Computed values

TaTi3Si3Ge [Pm, No. 6] by PET-OMAD-S (machine-learned potential) => unit-cell volume (Z = 1) 119.0 Å³
Ba2HfZrO6 (barium hafnium zirconium oxide) [P4/mmm, No. 123] by PBE => unit-cell volume 149.6 Å³, number of atoms in the cell 10
Zr3ZnN [Cmcm] by r²SCAN => unit-cell volume 342.2 Å³, number of atoms in the cell 20
MoReS4 [Cm] by PBE+D3(BJ) => unit-cell volume (Z = 2) 204.6 Å³
rutile TiO2 [P42/mnm] by PBE => unit-cell volume 64.19 Å³, number of formula units Z 2
SrSnF6 (strontium tin fluoride) [R-3, No. 148] by SG4 => unit-cell volume (hexagonal axes, Z = 3) 503.9 Å³
AgCu2Sn intermetallic [Cmcm, No. 63] by r²SCAN => unit-cell volume 251.2 Å³, number of formula units Z 4
AuAg [P-6m2] by EAM (force field) => unit-cell volume 33.69 Å³, number of formula units Z 1